Computed values

We ran r²SCAN on Au$_2$Al$_2$Sn (I4/mmm) and found that its states at the Fermi level is 0.38 per eV per atom. When Na$_2$AgPS$_4$ (Pmn2$_1$) is calculated with r²SCAN, the energy above hull is 36 meV/atom, the cohesive energy is 3.28 eV/atom and the density is 2.93 g/cm³. When Sr$_7$W$_4$O$_{19}$ (C2/m) is calculated with HSE06, the theoretical band gap is 4.28 eV. We ran HSE06 + SOC on holes in BiSb$_3$Te$_6$ (R3m) and found that its Seebeck coefficient at 900 K (doping 1e+20 per cm³) is 176 μV/K. When Pd14AgBi (P4/mmm) is calculated with r²SCAN, the states at the Fermi level is 1.19 per eV per atom. We ran the study of a defect (r2SCAN, along one configuration coordinate) on substitutional vanadium on the Si site in pyrochlore Sc$_2$Si$_2$O$_7$ (Fd$\bar{3}$m) and found that its width of the defect's emission band at half its height, at 300 K is 0.71 eV and its defect's Huang-Rhys factor is 11.0. When Lu$_2$S$_3$ (Pnma) is calculated with rVV10, the formation energy is -2.13 eV/atom. We ran r²SCAN on B4 Dy1 Ru4 (I41/acd, tetragonal) and found that its interband ε2 (0.5 eV) is 35, its interband ε2 (0.75 eV) is 21, its interband ε2 (1 eV) is 29, its interband ε2 (1.25 eV) is 35, its interband ε2 (1.5 eV) is 31 and its interband ε2 (2 eV) is 28.